DFT results

DFT (r2SCAN) run on Ca2AlGeP (No. 2), Si_Al, 1 in 6 finished: lattice constant a = 4.291 Å, lattice constant b = 6.490 Å, lattice constant c = 8.523 Å, mean distance from the doped site to its 4 nearest neighbours = 2.471 Å, change in volume per atom = -0.369 %
r2SCAN+SOC run on HfNbMo2C4 (No. 25) finished: energy of formation = -0.41 eV/atom
hybrid DFT (HSE06) run on C (Fd-3m), Si on C's site next to interstitial H finished: binding energy (positive if they attract) (Si_C(0) + H_i(+1) → Si_C–H_i(+1)) = 0.21 eV, binding energy (positive if they attract) (Si_C(0) + H_i(-1) → Si_C–H_i(-1)) = -0.01 eV
r2SCAN+rVV10 run on rock-salt GdTe finished: strongest Raman line efficiency = 0 ×10⁻⁹ per cm per sr, total Raman efficiency = 0 ×10⁻⁹ per cm per sr